At the HSE06 + SOC level, p-type transport in stannite Ag2CdGeSe4 (I-42m, no. 121) shows a Seebeck coefficient at 900 K (doping 1e+18 per cm³) of 528 μV/K, a Seebeck coefficient at 900 K (doping 1e+19 per cm³) of 505 μV/K, a Seebeck coefficient at 900 K (doping 1e+20 per cm³) of 317 μV/K and a Seebeck coefficient at 900 K (doping 1e+21 per cm³) of 155 μV/K.
According to r²SCAN+rVV10, Bi2K2Rb2Zn (R-3m, no. 166) has a field gradient Vzz (Bi) of 29.1 ×10²¹ V/m², a field gradient's asymmetry (Bi) of 0.00, a quadrupole coupling size (Bi) of 297 MHz and a highest NQR line (Bi) of 49.5 MHz.